DFT-HSE06 gives Al4CdAs4Se (R3m) a largest eigenvalue of the κl tensor at 300 K (HSE06 + BTE) of 21.84 W m-1 K-1. DFT-HSE06 gives Al2CaO4 (P2_1/m) a largest eigenvalue of the κl tensor at 300 K (HSE06 + BTE) of 20.89 W m-1 K-1. DFT-HSE06 gives wolframite-type TaGaO4 (temperature: 300) a largest eigenvalue of the κl tensor at 300 K (HSE06 + BTE) of 11.15 W m-1 K-1, an average isotopically pure lattice thermal conductivity at 300 K (BTE, HSE06) of 9.09 W m-1 K-1, a τ_4ph⁻¹/τ_tot⁻¹ for heat-carrying phonons at T = 300 K (HSE06, Boltzmann equation) of 3.5 %, a MFP below which phonons contribute 50% of κ_lat at 300 K (HSE06, BTE) of 37.2 nm, a 300 K lattice thermal conductivity (LTC) along a from the Peierls–Boltzmann equation using HSE06 of 9.63 W m-1 K-1 and a BTE-calculated LTC along the b axis at 300 K using HSE06 of 6.45 W m-1 K-1. DFT-HSE06 predicts that Sc2SiTe (P63/mmc) (temperature: 300, grain: 20) (remark: without scattering by electrons; metallic, and in good metals electrons carry most of the heat; the lattice part leaves out scattering by electrons, so may be too high) has a largest eigenvalue of the κl tensor at 300 K (HSE06 + BTE) of 7.69 W m-1 K-1, an average isotopically pure lattice thermal conductivity at 300 K (BTE, HSE06) of 7.88 W m-1 K-1, a 300 K lattice thermal conductivity (LTC) along a from the Peierls–Boltzmann equation using HSE06 of 7.69 W m-1 K-1, a BTE-calculated LTC along the b axis at 300 K using HSE06 of 7.69 W m-1 K-1 and a lattice thermal conductivity along the c axis at 300 K (BTE, HSE06) of 7.31 W m-1 K-1.